{"formula": "rhombohedral Ti2BiAgO6", "sg": "R3", "xc": "r2SCAN, static, by perturbation theory", "zero-frequency second-order non-linear optical coefficient d of the powder [pm/V]": 15.72, "maximum static nonlinear optical coefficient d over all directions for parallel polarisations [pm/V]": 28.00}
{"formula": "orthorhombic SnSr2SeS3", "sg": "Ama2", "xc": "r2SCAN, static, by perturbation theory", "zero-frequency second-order non-linear optical coefficient d of the powder [pm/V]": 12.05, "maximum static nonlinear optical coefficient d over all directions for parallel polarisations [pm/V]": 19.18}